According to DFT-HSE06, TaMoS4 (Cmm2, orthorhombic) has a maximum absolute site-projected moment within Mo spheres of 0.39 μB.

According to r2SCAN+rVV10, a film of cubic LaMg3(111) on cubic RuTe2(111) has a shortest interatomic distance across the interface of 2.53 Å and an interface dipole Δ of -2.49 eV.

According to DFT-r2SCAN, Na4Dy3PuS8 (R-3m) has a non-4f contribution to the total magnetic moment of 5 μB per formula unit and a magnetization excluding 4f moments of 0.16 T.

At the r2SCAN+rVV10 level, Ba8Rh3Ag (R-3m, rhombohedral) shows an average volume per atom of 42.7 Å3/atom.

At the DFT-r2SCAN level, a substitutionally disordered alloy of Y3.833Sc2.167WO12 (R-3, rhombohedral) shows an E_form of -3.59 eV atom⁻¹.

At the PBEsol+DMFT level, ZrTiMoO6 (Cm, monoclinic) shows a largest long-lived d-shell local moment in the paramagnetic state of 1.709 μB and a max. instantaneous d moment of 2.159 μB.

At the DFT-r2SCAN level, KLiS (P4/nmm, tetragonal) shows a principal component of the electric field gradient at the potassium site of 0.54 ×10²¹ V/m², a K quadrupolar asymmetry parameter ηQ of 0.00, a magnitude of e²qQ/h at the K site of 0.783 MHz, a max. NQR freq. (K) of 0.392 MHz, a principal component of the electric field gradient at the lithium site of 0.073 ×10²¹ V/m² and a Li quadrupolar asymmetry parameter ηQ of 0.00.

At the DFT-HSE06 level, Na2MnFe2(PO4)3 (C2/c) shows a calculated electronic band gap of 1.10 eV.

At the DFT-r2SCAN level, YCuSi2 (C2/m, monoclinic) (spin-orbit: if heavy) shows a logarithmic average phonon frequency ω_log in r2SCAN, including any spin-orbit correction of 13.9 meV and a λ⟨ω²⟩ of 133.5 meV².

According to DFT-r2SCAN, LaFeAl (C2/m) has an E_form of -0.17 eV atom⁻¹.

According to DFT-PBEsol, ordered MgS0.8Te0.2 (I-4m2, tetragonal) has an E_form of -1.28 eV atom⁻¹.

According to r2SCAN+U, CsNiPO4·6H2O (F-43m, cubic) has a principal component of the electric field gradient at the cesium site of 0.00 ×10²¹ V/m², a principal component of the electric field gradient at the nickel site of 0.00 ×10²¹ V/m², a principal component of the electric field gradient at the hydrogen site of 2.93 ×10²¹ V/m², a H quadrupolar asymmetry parameter ηQ of 0.16, a magnitude of e²qQ/h at the H site of 0.202 MHz and a max. NQR freq. (H) of 0.160 MHz.